Computed values

With r2SCAN+rVV10, we obtain for AgIn3P2Te2 in #115 an rms vibrational amplitude of silver along a single axis at T = 298 K of 0.201 angstrom, an rms vibrational amplitude of indium along a single axis at T = 298 K of 0.115 angstrom, an rms vibrational amplitude of phosphorus along a single axis at T = 298 K of 0.104 angstrom and an rms vibrational amplitude of tellurium along a single axis at T = 298 K of 0.139 angstrom.
With r2SCAN, we obtain for Mn2CoGe in #44 an rms vibrational amplitude of manganese along a single axis at T = 298 K of 0.081 angstrom, an rms vibrational amplitude of cobalt along a single axis at T = 298 K of 0.084 angstrom and an rms vibrational amplitude of germanium along a single axis at T = 298 K of 0.082 angstrom.
Calculations on ZnInGaTe4 in I-4 with r2SCAN+rVV10 yield an rms vibrational amplitude of zinc along a single axis at T = 298 K of 0.129 angstrom, an rms vibrational amplitude of indium along a single axis at T = 298 K of 0.120 angstrom, an rms vibrational amplitude of gallium along a single axis at T = 298 K of 0.116 angstrom and an rms vibrational amplitude of tellurium along a single axis at T = 298 K of 0.113 angstrom.
With r2SCAN, we obtain for NaGeO(AsO4) in #15 an rms vibrational amplitude of sodium along a single axis at T = 298 K of 0.109 angstrom, an rms vibrational amplitude of germanium along a single axis at T = 298 K of 0.062 angstrom, an rms vibrational amplitude of arsenic along a single axis at T = 298 K of 0.059 angstrom and an rms vibrational amplitude of oxygen along a single axis at T = 298 K of 0.082 angstrom.
With r2SCAN, we obtain for NiAl2S4 in #91 an rms vibrational amplitude of nickel along a single axis at T = 298 K of 0.081 angstrom, an rms vibrational amplitude of aluminum along a single axis at T = 298 K of 0.080 angstrom and an rms vibrational amplitude of sulfur along a single axis at T = 298 K of 0.076 angstrom.
Calculations on BaBiMgF7 in #14 with r2SCAN yield an rms vibrational amplitude of barium along a single axis at T = 298 K of 0.112 angstrom, an rms vibrational amplitude of bismuth along a single axis at T = 298 K of 0.095 angstrom, an rms vibrational amplitude of magnesium along a single axis at T = 298 K of 0.101 angstrom and an rms vibrational amplitude of fluorine along a single axis at T = 298 K of 0.140 angstrom.
With r2SCAN, we obtain for Li16Nb2ON8 in R-3 an rms vibrational amplitude of lithium along a single axis at T = 298 K of 0.107 angstrom, an rms vibrational amplitude of niobium along a single axis at T = 298 K of 0.058 angstrom, an rms vibrational amplitude of oxygen along a single axis at T = 298 K of 0.077 angstrom and an rms vibrational amplitude of nitrogen along a single axis at T = 298 K of 0.078 angstrom.
Calculations on BaGe6N8 in #44 with r2SCAN yield an rms vibrational amplitude of barium along a single axis at T = 298 K of 0.104 angstrom, an rms vibrational amplitude of germanium along a single axis at T = 298 K of 0.059 angstrom and an rms vibrational amplitude of nitrogen along a single axis at T = 298 K of 0.080 angstrom.
Calculations on lanthanum oxide bromide in #129 with r2SCAN yield an rms vibrational amplitude of lanthanum along a single axis at T = 298 K of 0.086 angstrom, an rms vibrational amplitude of oxygen along a single axis at T = 298 K of 0.094 angstrom and an rms vibrational amplitude of bromine along a single axis at T = 298 K of 0.114 angstrom.
Calculations on L10 PdZn in P4/mmm with r2SCAN yield an rms vibrational amplitude of palladium along a single axis at T = 298 K of 0.082 angstrom and an rms vibrational amplitude of zinc along a single axis at T = 298 K of 0.086 angstrom.
With r2SCAN, we obtain for RuAsP in #10 an rms vibrational amplitude of ruthenium along a single axis at T = 298 K of 0.050 angstrom, an rms vibrational amplitude of arsenic along a single axis at T = 298 K of 0.057 angstrom and an rms vibrational amplitude of phosphorus along a single axis at T = 298 K of 0.061 angstrom.
Calculations on Rb2Ba3Cu2Sb2S10 in #12 with r2SCAN+rVV10 yield an rms vibrational amplitude of rubidium along a single axis at T = 298 K of 0.150 angstrom, an rms vibrational amplitude of barium along a single axis at T = 298 K of 0.123 angstrom, an rms vibrational amplitude of copper along a single axis at T = 298 K of 0.141 angstrom, an rms vibrational amplitude of antimony along a single axis at T = 298 K of 0.110 angstrom and an rms vibrational amplitude of sulfur along a single axis at T = 298 K of 0.128 angstrom.
Calculations on BaMo2(P2O7)2 in #15 with r2SCAN+U yield an rms vibrational amplitude of barium along a single axis at T = 298 K of 0.140 angstrom, an rms vibrational amplitude of molybdenum along a single axis at T = 298 K of 0.067 angstrom, an rms vibrational amplitude of phosphorus along a single axis at T = 298 K of 0.073 angstrom and an rms vibrational amplitude of oxygen along a single axis at T = 298 K of 0.101 angstrom.
Calculations on CaNb2O3(PO4)2 in #15 with r2SCAN yield an rms vibrational amplitude of calcium along a single axis at T = 298 K of 0.091 angstrom, an rms vibrational amplitude of niobium along a single axis at T = 298 K of 0.067 angstrom, an rms vibrational amplitude of phosphorus along a single axis at T = 298 K of 0.067 angstrom and an rms vibrational amplitude of oxygen along a single axis at T = 298 K of 0.097 angstrom.
With r2SCAN, we obtain for gamma-YDS an rms vibrational amplitude of yttrium along a single axis at T = 298 K of 0.070 angstrom, an rms vibrational amplitude of silicon along a single axis at T = 298 K of 0.064 angstrom and an rms vibrational amplitude of oxygen along a single axis at T = 298 K of 0.091 angstrom.
Calculations on CrZrSbO6 in #102 with r2SCAN+U yield an rms vibrational amplitude of chromium along a single axis at T = 298 K of 0.055 angstrom, an rms vibrational amplitude of zirconium along a single axis at T = 298 K of 0.062 angstrom, an rms vibrational amplitude of antimony along a single axis at T = 298 K of 0.052 angstrom and an rms vibrational amplitude of oxygen along a single axis at T = 298 K of 0.073 angstrom.
With r2SCAN, we obtain for SrLaON in R3m an rms vibrational amplitude of strontium along a single axis at T = 298 K of 0.083 angstrom, an rms vibrational amplitude of lanthanum along a single axis at T = 298 K of 0.073 angstrom, an rms vibrational amplitude of oxygen along a single axis at T = 298 K of 0.100 angstrom and an rms vibrational amplitude of nitrogen along a single axis at T = 298 K of 0.088 angstrom.
With r2SCAN, we obtain for ZnIr2S4 in Fd-3m an rms vibrational amplitude of zinc along a single axis at T = 298 K of 0.088 angstrom, an rms vibrational amplitude of iridium along a single axis at T = 298 K of 0.057 angstrom and an rms vibrational amplitude of sulfur along a single axis at T = 298 K of 0.067 angstrom.
With r2SCAN, we obtain for chalcopyrite copper iron disulfide an rms vibrational amplitude of copper along a single axis at T = 298 K of 0.122 angstrom, an rms vibrational amplitude of iron along a single axis at T = 298 K of 0.099 angstrom and an rms vibrational amplitude of sulfur along a single axis at T = 298 K of 0.100 angstrom.
Calculations on Cs2GeS4 in #12 with r2SCAN+rVV10 yield an rms vibrational amplitude of cesium along a single axis at T = 298 K of 0.158 angstrom, an rms vibrational amplitude of germanium along a single axis at T = 298 K of 0.128 angstrom and an rms vibrational amplitude of sulfur along a single axis at T = 298 K of 0.147 angstrom.
Calculations on monoclinic BaCO3 in P21/m with r2SCAN yield an rms vibrational amplitude of barium along a single axis at T = 298 K of 0.101 angstrom, an rms vibrational amplitude of carbon along a single axis at T = 298 K of 0.104 angstrom and an rms vibrational amplitude of oxygen along a single axis at T = 298 K of 0.130 angstrom.
With r2SCAN, we obtain for CeHf3O8 in P1 an rms vibrational amplitude of cerium along a single axis at T = 298 K of 0.059 angstrom, an rms vibrational amplitude of hafnium along a single axis at T = 298 K of 0.056 angstrom and an rms vibrational amplitude of oxygen along a single axis at T = 298 K of 0.075 angstrom.
Calculations on NaTbSe2 in #166 with r2SCAN+rVV10 yield an rms vibrational amplitude of sodium along a single axis at T = 298 K of 0.135 angstrom, an rms vibrational amplitude of terbium along a single axis at T = 298 K of 0.091 angstrom and an rms vibrational amplitude of selenium along a single axis at T = 298 K of 0.093 angstrom.
With r2SCAN, we obtain for RbFe2S3 in Cmcm an rms vibrational amplitude of rubidium along a single axis at T = 298 K of 0.174 angstrom, an rms vibrational amplitude of iron along a single axis at T = 298 K of 0.122 angstrom and an rms vibrational amplitude of sulfur along a single axis at T = 298 K of 0.141 angstrom.
Calculations on DyZnPO in #166 with r2SCAN yield an rms vibrational amplitude of dysprosium along a single axis at T = 298 K of 0.067 angstrom, an rms vibrational amplitude of zinc along a single axis at T = 298 K of 0.091 angstrom, an rms vibrational amplitude of phosphorus along a single axis at T = 298 K of 0.076 angstrom and an rms vibrational amplitude of oxygen along a single axis at T = 298 K of 0.077 angstrom.
Calculations on MgMoN2 in P63/mmc with r2SCAN yield an rms vibrational amplitude of magnesium along a single axis at T = 298 K of 0.060 angstrom, an rms vibrational amplitude of molybdenum along a single axis at T = 298 K of 0.039 angstrom and an rms vibrational amplitude of nitrogen along a single axis at T = 298 K of 0.055 angstrom.
Calculations on SrNi2F6 in P-31m with r2SCAN+U yield an rms vibrational amplitude of strontium along a single axis at T = 298 K of 0.093 angstrom, an rms vibrational amplitude of nickel along a single axis at T = 298 K of 0.090 angstrom and an rms vibrational amplitude of fluorine along a single axis at T = 298 K of 0.122 angstrom.
With r2SCAN+U, we obtain for V3O5 in P-1 an rms vibrational amplitude of vanadium along a single axis at T = 298 K of 0.059 angstrom and an rms vibrational amplitude of oxygen along a single axis at T = 298 K of 0.071 angstrom.
With r2SCAN+rVV10, we obtain for silver hexachlororhenate(IV) in #148 an rms vibrational amplitude of silver along a single axis at T = 298 K of 0.288 angstrom, an rms vibrational amplitude of rhenium along a single axis at T = 298 K of 0.126 angstrom and an rms vibrational amplitude of chlorine along a single axis at T = 298 K of 0.160 angstrom.
Calculations on Ti5CuSb2 in #140 with r2SCAN yield an rms vibrational amplitude of titanium along a single axis at T = 298 K of 0.080 angstrom, an rms vibrational amplitude of copper along a single axis at T = 298 K of 0.083 angstrom and an rms vibrational amplitude of antimony along a single axis at T = 298 K of 0.074 angstrom.
Calculations on MgHf3N4 in #221 with r2SCAN yield an rms vibrational amplitude of magnesium along a single axis at T = 298 K of 0.065 angstrom, an rms vibrational amplitude of hafnium along a single axis at T = 298 K of 0.049 angstrom and an rms vibrational amplitude of nitrogen along a single axis at T = 298 K of 0.058 angstrom.
Calculations on CaAs2O6 in P63/mcm with r2SCAN yield an rms vibrational amplitude of calcium along a single axis at T = 298 K of 0.078 angstrom, an rms vibrational amplitude of arsenic along a single axis at T = 298 K of 0.060 angstrom and an rms vibrational amplitude of oxygen along a single axis at T = 298 K of 0.075 angstrom.